Computed values

r²SCAN run on Ti4V4Fe15Si9 (#160) finished: cell volume V (hexagonal axes) = 1061 Å³, number of atoms in the cell = 96
LDA run on AuGaGeSe4 (#82) finished: cell volume V (14 atoms) = 324.9 Å³, volume per atom = 23.21 Å³
GGA-PBEsol run on ordered In0.75Al0.25N (#166) finished: cell volume V (hexagonal axes) = 276.0 Å³, number of atoms in the cell = 24
r²SCAN run on Au3Bi (#59) finished: cell volume V = 167.9 Å³, number of formula units Z = 2
r²SCAN run on Ca3LuGeSi5 (#38) finished: cell volume V = 419.8 Å³, number of formula units Z = 2, volume per atom = 20.99 Å³
HSE run on Lu2Se3 (#15) finished: cell volume V = 546.5 Å³, number of formula units Z = 4, volume per atom = 27.33 Å³
r²SCAN run on FeCo6Al5 (#164) finished: cell volume V (Z = 1) = 136.6 Å³, volume per atom = 11.38 Å³
GGA-PBE run on BaTe4O9 (#15) finished: cell volume V = 2028 Å³, number of formula units Z = 8, volume per atom = 18.11 Å³
r²SCAN run on half-Heusler TiRhSb (F-43m) finished: cell volume V = 227.5 Å³, number of formula units Z = 4, volume per atom = 18.96 Å³
r²SCAN run on PtSi (Pm-3m) finished: cell volume V (Z = 1) = 28.49 Å³
LDA run on SiGe (P-3m1) finished: cell volume V = 83.66 Å³, number of formula units Z = 2
HSE run on Ba3SiO (#194) finished: cell volume V (Z = 2) = 303.2 Å³